optB88-vdW gives 3R-InAgO2 a volume of the conventional unit cell (hexagonal axes) of 181.3 Å³, a number of formula units Z of 3 and a volume per atom of 15.11 Å³.
PBEsol predicts that Hg2OS (Cm) has a unit cell volume (16 atoms) of 321.8 Å³.
r2SCAN gives Mg2Ge2S3Se (R-3m) a volume of the unit cell (hexagonal axes) of 465.7 Å³ and a number of formula units Z of 3.
LDA gives ZnS (Pmmn) a unit-cell volume of 245.0 Å³ and a number of formula units Z of 6.